Computed values

r²SCAN predicts that LiRu7N (Amm2) has a unit cell volume of 450.0 Å³ and a number of formula units Z of 4.

r²SCAN predicts that monoclinic Ti2W3SbAs9 (C2/m) has a unit cell volume (Z = 4) of 1065 Å³.